yttrium rhodium silicide (Y4Rh9Si5) (R-3m) was studied in r2SCAN meta-GGA, where its unit-cell volume (hexagonal axes, Z = 3) equals 879.7 Å³ and its volume per atom equals 16.29 Å³.
Within CHGNet 0.3.0+D3(BJ) (machine-learned potential), cubic barium dichloride (Fm-3m) is found to have a unit-cell volume of 389.2 Å³, a number of atoms in the cell of 12 and a volume per atom of 32.43 Å³.
infinite-layer CaCuO2 was studied in rev-vdW-DF2, where its unit-cell volume equals 47.89 Å³ and its number of atoms in the cell equals 4.
Within HSE06 hybrid DFT, potassium iron palladium fluoride (KFePdF6) (P4mm) is found to have a unit-cell volume of 140.6 Å³ and a number of formula units Z of 1.
Within r2SCAN meta-GGA, beryllium zinc sulfide (BeZnS2) (P-4m2) is found to have a unit-cell volume (4 atoms) of 67.56 Å³ and a volume per atom of 16.89 Å³.
Within MACE-MPA-0+D3(BJ) (machine-learned potential), A-type lanthanum sesquioxide is found to have a unit-cell volume of 80.51 Å³ and a number of atoms in the cell of 5.
Within DFT (PBE), bismuth ruthenium oxide (BiRuO3) (R3c) is found to have a unit-cell volume (hexagonal axes, Z = 6) of 370.4 Å³.
Within DFT (PBEsol), CuInS2 (R-3m) is found to have a unit-cell volume (hexagonal axes, Z = 3) of 205.3 Å³.
Sb2Te3 (diantimony tritelluride) (Fdd2) was studied in PET-MAD-S 1.6 (machine-learned potential), where its unit-cell volume (40 atoms) equals 1368 Å³.
Sr3OS2 (P-3m1) was studied in DFT-LDA, where its unit-cell volume (Z = 1) equals 134.1 Å³.
Within B3PW91, ordered BaAs2.5P0.5 (Cm) is found to have a unit-cell volume of 445.1 Å³, a number of atoms in the cell of 16 and a volume per atom of 27.82 Å³.
bismuth scandium indium oxide (Bi2ScInO) (P4/mmm) was studied in MACE-MPA-0 (machine-learned potential), where its unit-cell volume (Z = 1) equals 123.9 Å³.
magnesium manganese selenide (MgMnSe2) (P-4m2) was studied in r2SCAN meta-GGA, where its unit-cell volume equals 103.9 Å³, its number of formula units Z equals 1 and its volume per atom equals 25.98 Å³.
GeSi3C3Sn (P3m1) was studied in GFN1-xTB (tight binding), where its unit-cell volume equals 114.2 Å³, its number of formula units Z equals 1 and its volume per atom equals 14.27 Å³.
Within DFT (PBEsol), ZrRuSi (Pnma) is found to have a unit-cell volume of 189.7 Å³ and a number of formula units Z of 4.
Within r2SCAN meta-GGA, Cd2BeSeTe2 (Imm2) is found to have a unit-cell volume of 342.7 Å³, a number of formula units Z of 2 and a volume per atom of 28.56 Å³.
Within r2SCAN meta-GGA, Ti4Ag4Cu4Al3Ga (P-43m) is found to have a unit-cell volume of 239.7 Å³, a number of formula units Z of 1 and a volume per atom of 14.98 Å³.
the Ti-Pt-Pd compound TiPtPd2 (Cmcm) was studied in SOGGA11, where its unit-cell volume equals 242.4 Å³, its number of atoms in the cell equals 16 and its volume per atom equals 15.15 Å³.
Within r2SCAN meta-GGA, the Zr-Co-Cu compound Zr2CoCu (Amm2) is found to have a unit-cell volume of 136.1 Å³ and a number of formula units Z of 2.
cubic perovskite cesium calcium tribromide was studied in r²SCAN+rVV10, where its unit-cell volume equals 181.9 Å³ and its number of atoms in the cell equals 5.
calcium manganese palladium arsenide (Ca2MnPd4As3) (P-4m2) was studied in r2SCAN meta-GGA, where its unit-cell volume equals 188.2 Å³ and its number of formula units Z equals 1.
PdCd2 (C2/m) was studied in MACE-MPA-0 (machine-learned potential), where its unit-cell volume equals 225.4 Å³ and its number of atoms in the cell equals 12.
In3P2As (I-4m2) was studied in HSE06 hybrid DFT, where its unit-cell volume (12 atoms) equals 318.7 Å³.
Within MACE-MPA-0 (machine-learned potential), Cd4SeSTe2 (P2/m) is found to have a unit-cell volume (8 atoms) of 204.3 Å³ and a volume per atom of 25.54 Å³.
KBiW2O8 (C2/c) was studied in r2SCAN meta-GGA, where its unit-cell volume (48 atoms) equals 661.9 Å³.
Within PET-OMat-S+D3(BJ) (machine-learned potential), Cs2BiSbO4 (C2) is found to have a unit-cell volume of 386.3 Å³ and a number of formula units Z of 2.
Mg2TiGeO6 (R3) was studied in SevenNet-0 (machine-learned potential), where its unit-cell volume (hexagonal axes, Z = 3) equals 310.1 Å³.
GaBAs2 (P-4m2) was studied in AM05, where its unit-cell volume (Z = 1) equals 71.42 Å³.
lithium indium cobalt oxide (Li3InCo2O6) (C2/m) was studied in revPBE, where its unit-cell volume equals 230.9 Å³ and its number of formula units Z equals 2.
potassium iridium telluride (KIrTe2) (R-3m) was studied in r2SCAN meta-GGA, where its unit-cell volume (hexagonal axes, 12 atoms) equals 337.9 Å³ and its volume per atom equals 28.16 Å³.
scandium indium sulfide (ScIn3S6) (Pm) was studied in r²SCAN+rVV10, where its unit-cell volume (10 atoms) equals 237.9 Å³ and its volume per atom equals 23.79 Å³.
potassium strontium cobalt fluoride (KSrCoF6) (Cm) was studied in r²SCAN+U, where its unit-cell volume (Z = 2) equals 237.4 Å³.